First-principles data

Y3As2Se (Immm) was studied in r2SCAN meta-GGA, where its phonon-limited resistivity at 300 K along the best direction in r2SCAN equals 16.31 μΩ cm, its ratio of the highest to the lowest resistivity by direction in r2SCAN equals 1.07, its phonon-limited resistivity at 77 K by Ziman's formula in r2SCAN equals 2.40 μΩ cm, its rise of the phonon-limited resistivity with temperature at 300 K in r2SCAN equals 0.365 % per K, its Drude lifetime of the electrons at 300 K in r2SCAN equals 15.9 fs and its plasma energy in r2SCAN equals 4.26 eV. Within r2SCAN meta-GGA, the Y-Zn compound Y2Zn17 (R-3m) is found to have a phonon-limited resistivity at 300 K along the best direction in r2SCAN of 15.53 μΩ cm, a ratio of the highest to the lowest resistivity by direction in r2SCAN of 1.14, a phonon-limited resistivity at 77 K by Ziman's formula in r2SCAN of 2.95 μΩ cm, a rise of the phonon-limited resistivity with temperature at 300 K in r2SCAN of 0.354 % per K, a Drude lifetime of the electrons at 300 K of 14.6 fs and a plasma energy in r2SCAN of 4.46 eV.